Computed values

formula; symmetry; theory; remark; magnetic moment [μB per formula unit]
SrTiO3 (strontium titanium oxide); No. 108; r²SCAN; -; 0.00
Zr2CuAs2; P63/mmc; GGA-PBEsol; -; 0.00
Zr5CuAlTe2; Cmc21; r2SCAN+rVV10; the magnetic order is undecided; 0.69
rock-salt LaTe; Fm-3m; GGA-PBE; -; 0.00
Cu4MnS4; I-42m; r²SCAN; -; 3.00
SrLaAlVO6; No. 119; r2SCAN+U; -; 0.00
Cs-Na-In-Bi compound Cs2NaInBi2; No. 72; r²SCAN; -; 0.00
La2MnO2 (lanthanum manganese oxide); No. 139; LDA; not the ground state; 4.00
L12 NiPd3; -; LDA; doubtful; 1.29
Sr2Bi; I4/mmm; r²SCAN; -; 0.00
Hf(HPO3)2; No. 147; r2SCAN+rVV10; -; 0.00
Cs2NbVN4; F-43m; GGA-PBE; -; 0.00
BaY2NiO5 (barium yttrium nickel oxide); No. 71; r2SCAN+U; -; 0.00
alpha-mercury(II) chromate; -; r²SCAN; -; 0.00
Bi2GeS5; No. 12; r2SCAN+rVV10; -; 0.00
In2BiTe (indium bismuth telluride); No. 166; r²SCAN; -; 0.00